Simulation summary

We ran r2SCAN meta-GGA on YIrH6 (No. 166) and found that its shear modulus μ is 48.7 GPa, its Young's modulus E is 123 GPa, its Poisson ratio is 0.26, its crystal density is 7.13 g/cm^3, its B is 85.3 GPa and its AU is 0.39.
We ran r2SCAN with HSE06 band edges on a titanium-on-niobium substitution in B-Nb2O5 (No. 15) and found that its (+2/+3) CTL below the CBM is 3.02 eV.
When K5UBr8 (I-4) is calculated with r2SCAN+U, the K 3p PDOS per atom integrated over occupied states is 6.0, the VBM-referenced center of mass of the occupied K 3p partial DOS is -13.74 eV, the U 6d PDOS per atom integrated over occupied states is 1.7, the U 5f PDOS per atom integrated over occupied states is 3.2, the VBM-referenced center of mass of the occupied U 5f partial DOS is -0.17 eV and the Br 4p PDOS per atom integrated over occupied states is 5.6.
We ran r2SCAN+D3(BJ) on SiF4 (No. 217) (at 4 GPa) and found that its lowest zone-center optical phonon frequency (negative if imaginary) is 191.0 cm⁻¹.
When CrRu3 (No. 44) is calculated with r2SCAN meta-GGA, the E_form is 0.0 eV atom⁻¹.
We ran r2SCAN meta-GGA on Zr4SiC2Sb (No. 187) and found that its mean imaginary part of the interband dielectric function from 800 to 2500 nm is 30.
When Ti2Fe2Co2AlGa (No. 115) is calculated with MACE-MPA-0 (machine-learned potential), the lowest zone-center optical phonon frequency (negative if imaginary) is 174.6 cm⁻¹.
We ran r2SCAN+rVV10 on C8H16N4S2 (No. 2) and found that its conduction-band effective mass is 6.40 m_e.